r2SCAN meta-GGA run on RhGe13Si17P (P1, #1) finished: cell volume per atom = 21 Å³/atom
DFT (PBEsol) run on MgHgO2 (R-3m, #166) finished: cell volume per atom = 13 Å³/atom
r2SCAN meta-GGA run on Ta5N3 (C2/c, #15) finished: cell volume per atom = 13 Å³/atom
rSCAN run on LaPt (P63/mmc, #194) finished: cell volume per atom = 27 Å³/atom